DFT results

r²SCAN predicts that Co4InTi3 (R-3m, #166) has a net spin moment of 0.38 Bohr magnetons per atom.
r²SCAN gives MgMnTe2 (P-4m2, #115) a ρ_calc of 4.25 g/cm^3, a decomposition energy ΔE_d (compound minus competing phases) of 13 meV/atom and a crystal binding energy relative to isolated atoms of 3.19 eV per atom.
HSE06 gives CaPt4In2Sn (R-3m) an average DOS within approximately ±0.2 eV of the Fermi level of 0.296 states/eV per atom.
r2SCANh predicts that AgO3Ta (R-3c, #167) has a formation energy from the elements of -2.25 eV per atom.
PET-MAD-S 1.6 (machine-learned potential) predicts that NbSiY (P4/nmm, #129) has a lowest ω_opt(Γ) (< 0 if imaginary) of 120.5 cm-1.
r2SCAN+rVV10 gives Cmc21 Zn2PN3(100) on P21/c TaON(100) an interface separation energy of 1.48 J m-2, a minimum distance across the interface d_min of 1.90 Å and an interface dipole barrier of -1.95 eV.
r²SCAN gives GaIrO4 (P21/c) a Ga 4s PDOS at E_F (states/eV/Ga atom) of 0.003, a Ga 4p PDOS at E_F (states/eV/Ga atom) of 0.005, an Ir 5d PDOS at E_F (states/eV/Ir atom) of 0.23 and an O 2p PDOS at E_F (states/eV/O atom) of 0.064.
r2SCAN+rVV10 predicts that Rb4PaNp3S8 (R-3m) has a μ_Pa of 1.09 Bohr magnetons and a μ_Np of 3.70 Bohr magnetons.
r2SCAN+U shifted to the HSE06 gap gives Ni3Ti3Te2O16 (Cm) a calculated absorption threshold measured from the band-gap energy of 0.01 eV, a photon energy at which the direct absorption coefficient reaches 10 μm⁻¹ of 2.67 eV, a direct optical absorption coefficient α at λ = 589 nm of 6.5 per μm and an ideal PCE at 0.5 μm absorber thickness (direct transitions only) of 28.4 %.
r2SCAN+rVV10 gives CsHoSe3Zn (Cmcm, #63) (at 300 K) a median heat-carrier speed in the most thermally conductive direction of 1.3 km/s and a median lifetime of heat-carrying phonons along the direction of highest thermal conductivity of 11 ps.
BLYP gives Ti3Pt2NiAl3 (P-62m) a formation energy from the elements of -0.85 eV per atom.
r2SCAN + SOC predicts that AsCaCuO4 (Imma, #74) has a S (undoped, 900 K) of -456 uV/K.
r²SCAN predicts that H9InN2O8P2 (Fdd2, #43) has a main component V_zz of the EFG tensor at N of -0.81 ×10²¹ V/m², a N quadrupolar asymmetry parameter η_Q of 0.44, an abs(C_Q) for N of 0.400 MHz, a highest zero-field quadrupole resonance frequency of the N nuclei of 0.345 MHz, a main component V_zz of the EFG tensor at In of 4.21 ×10²¹ V/m² and an In quadrupolar asymmetry parameter η_Q of 0.01.
r2SCAN+rVV10 predicts that I6NaTa (C2/m, #12) (remark: doubtful: it includes the strain energy of another functional's geometry) has a formation energy from the elements of -1.00 eV per atom.
HSE06 predicts that columbite Nb2NiO6 has a calculated energy band gap of 4.15 eV. When Nb2NiO6 (Pbcn) is measured, the band gap is 2.2 eV (columbite-type orthorhombic).
vdW-DF-cx gives Cd3S2Te2Zn (Pmm2, #25) an electron effective mass of 0.08 m_e.
r2SCAN+rVV10 gives the (010) surface of Ge2SeS (Pmc21) (ending in Ge over S) a half the trace of the surface stress tensor (tensile positive) of 0.4 N/m.
r²SCAN predicts that Al5BaPd2 (Immm, #71) has a C11 of 145 GPa, a C12 of 53.9 GPa, a C13 of 30.5 GPa, a C22 of 153 GPa, a C23 of 46.4 GPa and a C33 of 108 GPa.
r2SCAN + SOC predicts that CB electrons in M′-type O4SmTa has a peak thermoelectric power factor per relaxation time at 300 K of 10 ×10¹⁰ W/(m K² s), a peak thermoelectric power factor per relaxation time at 600 K of 22 ×10¹⁰ W/(m K² s) and a peak thermoelectric power factor per relaxation time at 900 K of 28 ×10¹⁰ W/(m K² s).
SevenNet-l3i5 (machine-learned potential) predicts that CaLa3Pt2Si2 (P1) has a formation energy from the elements of -0.93 eV per atom.
r2SCAN+rVV10 gives K2Li2PaTe4 (C2/m, #12) an abs(C_Q) for Li of 0.025 MHz and a highest zero-field quadrupole resonance frequency of the Li nuclei of 0.014 MHz.
r²SCAN predicts that Ag2Cr3NiSe8 (0001) (R-3m, #166) (a half-occupied layer of Ni termination above Ag) has a vacuum work function of 5.09 eV.
r2SCAN+rVV10 gives AlAsS3 (C2/m) an energy above the convex hull of 50 meV/atom, a crystal binding energy relative to isolated atoms of 3.87 eV per atom and a ρ_calc of 3.03 g/cm^3.
r²SCAN gives Pb3Yb5 (P63/mcm, #193) a saturation magnetic polarisation J_s of 0.058 T and a spin polarization ratio at the Fermi level of -73 %.